DFT results

We ran r2SCAN+rVV10 with HSE06 band edges on N on the Se site (NSe) in antifluorite Na₂Se and found that its unpaired-spin count for q = +2 is 1, its unpaired-spin count for q = +1 is 2, its unpaired-spin count for q = 0 is 1 and its unpaired-spin count for q = -1 is 0.00.
We ran r2SCAN+rVV10 with HSE06 band edges on a Hf vacancy (VHf) in HfS₃ (hafnium sulfide) in Cmcm, #63 (remark: further charges may be stable) and found that its unpaired-spin count for q = +2 is 0.00, its unpaired-spin count for q = +1 is 1, its unpaired-spin count for q = -1 is 1 and its unpaired-spin count for q = -2 is 0.00.
We ran r2SCAN with HSE06 band edges on Ca on Na's site in NaBH4 in P42/nmc and found that its unpaired-spin count for q = +1 is 0.00, its unpaired-spin count for q = 0 is 1 and its unpaired-spin count for q = -1 is 0.00.
When F on the O site (FO) in Rb₂Cd(SeO₃)₂ in R3̄m, #166 is calculated with r2SCAN with HSE06 band edges, the unpaired-spin count for q = +1 is 0.00, the unpaired-spin count for q = 0 is 1 and the unpaired-spin count for q = -1 is 0.00.
We ran r2SCAN+rVV10 with HSE06 band edges on a Sc vacancy (VSc) in ScI₃ (scandium iodide) in R3̄, #148 and found that its unpaired-spin count for q = -2 is 1 and its unpaired-spin count for q = -3 is 0.00.
When Te on I's site in ReI3 in P21/m (site 4f at 0.15 0.59 0.98) is calculated with r2SCAN+rVV10 with HSE06 band edges, the unpaired-spin count for q = +1 is 0.00, the unpaired-spin count for q = 0 is 1 and the unpaired-spin count for q = -1 is 0.00.
When Y on Sr's site in SrCu2O4 in I41/a is calculated with r2SCAN with HSE06 band edges (remark: further charges may be stable), the unpaired-spin count for q = +1 is 0.00 and the unpaired-spin count for q = 0 is 1.
We ran r2SCAN+rVV10 with HSE06 band edges on a Na vacancy (VNa) in C₂H₈NNaO₆P₂ in P1̄, #2 (remark: further charges may be stable) and found that its unpaired-spin count for q = 0 is 1 and its unpaired-spin count for q = -1 is 0.00.
When a Ca interstitial (Caᵢ) in Ca₂Hf₇O₁₆ (calcium hafnium oxide) in R3̄, #148 is calculated with r2SCAN with HSE06 band edges, the unpaired-spin count for q = +2 is 0.00, the unpaired-spin count for q = +1 is 1 and the unpaired-spin count for q = 0 is 0.00.
When antisite Se on the Hg sublattice (SeHg) in HgBeSe₂ (mercury beryllium selenide) in I4̄2d, #122 is calculated with r2SCAN with HSE06 band edges (remark: further charges may be stable), the unpaired-spin count for q = +2 is 0.00, the unpaired-spin count for q = +1 is 1, the unpaired-spin count for q = 0 is 0.00 and the unpaired-spin count for q = -2 is 0.00.
When V on In's site in CdIn2GeAs4 in I-42m is calculated with r2SCAN+rVV10 with HSE06 band edges, the unpaired-spin count for q = 0 is 2.
When interstitial O in K3VO3S in P21/m is calculated with r2SCAN with HSE06 band edges, the unpaired-spin count for q = +1 is 1, the unpaired-spin count for q = 0 is 0.00, the unpaired-spin count for q = -1 is 1 and the unpaired-spin count for q = -2 is 0.00.
We ran r2SCAN with HSE06 band edges on a S vacancy (VS) in AgAlSeS in Cc, #9 and found that its unpaired-spin count for q = +2 is 0.00, its unpaired-spin count for q = 0 is 0.00 and its unpaired-spin count for q = -1 is 1.
When Au vacancy in Au3NbTe4 in P-43m is calculated with r2SCAN+rVV10 with HSE06 band edges, the unpaired-spin count for q = 0 is 1 and the unpaired-spin count for q = -1 is 0.00.
We ran r2SCAN with HSE06 band edges on Al on Mg's site in CaMgSe2 in R-3m and found that its unpaired-spin count for q = +1 is 0.00, its unpaired-spin count for q = 0 is 1 and its unpaired-spin count for q = -1 is 0.00.
We ran r2SCAN with HSE06 band edges on an O vacancy (VO) in Sm(IO₃)₃ in P2₁/c, #14 (on the 4e position, fractional coordinates 0.23, 0.21, 0.83) (remark: further charges may be stable) and found that its unpaired-spin count for q = +2 is 0.00, its unpaired-spin count for q = +1 is 1 and its unpaired-spin count for q = 0 is 0.00.
When a Hf interstitial (Hfᵢ) in ordered Hf₀.₂₅Ti₀.₇₅O₂ in P1̄, #2 is calculated with r2SCAN with HSE06 band edges (remark: further charges may be stable), the unpaired-spin count for q = +4 is 0.00, the unpaired-spin count for q = +3 is 1 and the unpaired-spin count for q = +2 is 0.00.
When interstitial Ti in Ba4Ti3O10 in Fmm2 is calculated with r2SCAN with HSE06 band edges (remark: further charges may be stable), the unpaired-spin count for q = +4 is 0.00 and the unpaired-spin count for q = +3 is 1.
When La on the Ba site (LaBa) in Ba₂Ti₄O₉F₂ in C2/m, #12 is calculated with r2SCAN with HSE06 band edges (remark: further charges may be stable), the unpaired-spin count for q = +1 is 0.00 and the unpaired-spin count for q = 0 is 1.
When a N vacancy (VN) in CuC₂N₃ in Cmcm, #63 (Wyckoff site 4c, atomic coordinates 0, 0.28, 0.25) is calculated with r2SCAN+rVV10 with HSE06 band edges, the unpaired-spin count for q = +1 is 0.00, the unpaired-spin count for q = 0 is 1 and the unpaired-spin count for q = -1 is 0.00.
When interstitial B in h-BN in P63/mmc is calculated with r2SCAN+rVV10 with HSE06 band edges, the unpaired-spin count for q = +3 is 0.00, the unpaired-spin count for q = +1 is 0.00, the unpaired-spin count for q = 0 is 1 and the unpaired-spin count for q = -2 is 1.
We ran r2SCAN with HSE06 band edges on antisite As on the S sublattice (AsS) in Ga₅As₃S₃ in Pmm2, #25 (Wyckoff position 2h (0.5, 0.34, 0.27)) (remark: further charges may be stable) and found that its unpaired-spin count for q = 0 is 1 and its unpaired-spin count for q = -1 is 0.00.
When Mg on Ga's site in Sc3GaO6 in R-3 (site 3b at 0 0 0.5) is calculated with r2SCAN with HSE06 band edges (remark: further charges may be stable), the unpaired-spin count for q = 0 is 1 and the unpaired-spin count for q = -1 is 0.00.
When an O vacancy (VO) in Sn₃O₄ (tin oxide) in P4₂/mbc, #135 (on the 8g position, fractional coordinates 0.33, 0.83, 0.25) is calculated with r2SCAN with HSE06 band edges (remark: further charges may be stable), the unpaired-spin count for q = +2 is 0.00, the unpaired-spin count for q = +1 is 1, the unpaired-spin count for q = 0 is 0.00, the unpaired-spin count for q = -1 is 1 and the unpaired-spin count for q = -2 is 0.00.
When an Al vacancy (VAl) in AgCuAl₂Se₄ (silver copper aluminum selenide) in I4̄2m, #121 is calculated with r2SCAN with HSE06 band edges (remark: further charges may be stable), the unpaired-spin count for q = 0 is 3, the unpaired-spin count for q = -1 is 2 and the unpaired-spin count for q = -3 is 0.00.
When a K vacancy (VK) in K₄GeSe₄ in P4̄3n, #218 (on the 8e position, fractional coordinates 0.15, 0.15, 0.15) is calculated with r2SCAN+rVV10 with HSE06 band edges (remark: further charges may be stable), the unpaired-spin count for q = 0 is 1 and the unpaired-spin count for q = -1 is 0.00.
We ran r2SCAN+rVV10 with HSE06 band edges on antisite Se on the W sublattice (SeW) in WSeS in P6̄m2, #187 (Wyckoff position 1d (1/3, 2/3, 0.5)) and found that its unpaired-spin count for q = +1 is 1, its unpaired-spin count for q = 0 is 0.00 and its unpaired-spin count for q = -1 is 1.
We ran r2SCAN+rVV10 with HSE06 band edges on a S interstitial (Sᵢ) in MgHg₂S₃ (magnesium mercury sulfide) in Cmc2₁, #36 (remark: further charges may be stable) and found that its unpaired-spin count for q = +4 is 0.00, its unpaired-spin count for q = +3 is 1, its unpaired-spin count for q = +2 is 0.00 and its unpaired-spin count for q = 0 is 0.00.
When antisite Ag on the Mg sublattice (AgMg) in AgMg₂InSe₄ (silver magnesium indium selenide) in I4̄2m, #121 is calculated with r2SCAN+rVV10 with HSE06 band edges, the unpaired-spin count for q = +1 is 0.00, the unpaired-spin count for q = 0 is 1 and the unpaired-spin count for q = -1 is 0.00.
We ran r2SCAN with HSE06 band edges on W vacancy in Sr3WN4 in Pmn21 and found that its unpaired-spin count for q = +3 is 1, its unpaired-spin count for q = +2 is 0.00, its unpaired-spin count for q = +1 is 1, its unpaired-spin count for q = 0 is 0.00, its unpaired-spin count for q = -1 is 1 and its unpaired-spin count for q = -2 is 0.00.
We ran r2SCAN with HSE06 band edges on Mn on the Cu site (MnCu) in LaCuSe₂ (lanthanum copper selenide) in P2₁/c, #14 (remark: further charges may be stable) and found that its unpaired-spin count for q = +1 is 5 and its unpaired-spin count for q = 0 is 4.
When vanadium on the Mg site in perovskite KMgF₃ in Pm3̄m, #221 is calculated with r2SCAN with HSE06 band edges, the unpaired-spin count for q = +3 is 0.00, the unpaired-spin count for q = +2 is 1, the unpaired-spin count for q = +1 is 2 and the unpaired-spin count for q = 0 is 3.